First-principles data

Within PET-MAD, harmonic, on a structure that the potential relaxed and DFT didn't, Sc<sub>3</sub>Se<sub>5</sub> [C2/m] is found to have an upper-to-lower edge frequency ratio of the lowest phonon band gap (machine-learning potential, 1 if no gap) of 1, a ZPE (MLIP) of 28.7 meV per atom and a S<sub>vib</sub> (298 K, MLIP) of 285.6 J/(mol K).
BiBaSbSe<sub>2</sub> [P2<sub>1</sub>/m] was studied in PET-MAD, harmonic, on a structure that the potential relaxed and DFT didn't, where its upper-to-lower edge frequency ratio of the lowest phonon band gap (machine-learning potential, 1 if no gap) equals 1, its ZPE (MLIP) equals 17.9 meV per atom and its S<sub>vib</sub> (298 K, MLIP) equals 236.0 J/(mol K).
Within a learned potential, harmonic, on a structure that the potential relaxed and DFT didn't, TiPt7BeSi [I4mm] is found to have an upper-to-lower edge frequency ratio of the lowest phonon band gap (machine-learning potential, 1 if no gap) of 1.33, a ZPE (MLIP) of 36.3 meV per atom and a S<sub>vib</sub> (298 K, MLIP) of 320 J/(mol K).
ZrMn<sub>3</sub>S<sub>5</sub> [C2/m] was studied in PET-OMat, harmonic, on a structure that the potential relaxed and DFT didn't, where its upper-to-lower edge frequency ratio of the lowest phonon band gap (machine-learning potential, 1 if no gap) equals 1.04, its ZPE (MLIP) equals 35.3 meV per atom and its S<sub>vib</sub> (298 K, MLIP) equals 273.6 J/(mol K).
Within PET-OMat, harmonic, on a structure that the potential relaxed and DFT didn't, ErYO<sub>6</sub>Se [Cc] is found to have an upper-to-lower edge frequency ratio of the lowest phonon band gap (machine-learning potential, 1 if no gap) of 1.41, a ZPE (MLIP) of 64.4 meV per atom and a S<sub>vib</sub> (298 K, MLIP) of 197.1 J/(mol K).
Within a learned potential, harmonic, on a structure that the potential relaxed and DFT didn't, Cs16Ag8In7BrCl48 [I4/mmm] is found to have an upper-to-lower edge frequency ratio of the lowest phonon band gap (machine-learning potential, 1 if no gap) of 1.1, a ZPE (MLIP) of 21.8 meV per atom and a S<sub>vib</sub> (298 K, MLIP) of 3608 J/(mol K).
Bi<sub>4</sub>NiY<sub>2</sub> [P-4m2] was studied in PET-MAD, harmonic, on a structure that the potential relaxed and DFT didn't, where its upper-to-lower edge frequency ratio of the lowest phonon band gap (machine-learning potential, 1 if no gap) equals 1.05, its ZPE (MLIP) equals 17.4 meV per atom and its S<sub>vib</sub> (298 K, MLIP) equals 335.3 J/(mol K).
FeAl15Sn8O32 [P1] was studied in a learned potential, harmonic, on a structure that the potential relaxed and DFT didn't, where its upper-to-lower edge frequency ratio of the lowest phonon band gap (machine-learning potential, 1 if no gap) equals 1.02, its ZPE (MLIP) equals 78.3 meV per atom and its S<sub>vib</sub> (298 K, MLIP) equals 1025 J/(mol K).
Y2O2(O2) [C2/m] was studied in a learned potential, harmonic, on a structure that the potential relaxed and DFT didn't, where its upper-to-lower edge frequency ratio of the lowest phonon band gap (machine-learning potential, 1 if no gap) equals 1.42, its ZPE (MLIP) equals 65.9 meV per atom and its S<sub>vib</sub> (298 K, MLIP) equals 109.8 J/(mol K).
Within PET-MAD, harmonic, on a structure that the potential relaxed and DFT didn't, Sn<sub>3</sub>SiO<sub>5</sub> [C2] is found to have an upper-to-lower edge frequency ratio of the lowest phonon band gap (machine-learning potential, 1 if no gap) of 1.08, a ZPE (MLIP) of 63.6 meV per atom and a S<sub>vib</sub> (298 K, MLIP) of 215.1 J/(mol K).
Within PET-OMat, harmonic, on a structure that the potential relaxed and DFT didn't, Ca<sub>7</sub>B<sub>2</sub> [P4/mmm] is found to have an upper-to-lower edge frequency ratio of the lowest phonon band gap (machine-learning potential, 1 if no gap) of 1.08, a ZPE (MLIP) of 43.7 meV per atom and a S<sub>vib</sub> (298 K, MLIP) of 311.4 J/(mol K).
BaTiP2 [P4/nmm] was studied in PET-MAD, harmonic, on a structure that the potential relaxed and DFT didn't, where its upper-to-lower edge frequency ratio of the lowest phonon band gap (machine-learning potential, 1 if no gap) equals 1.04, its ZPE (MLIP) equals 37.5 meV per atom and its S<sub>vib</sub> (298 K, MLIP) equals 126.8 J/(mol K).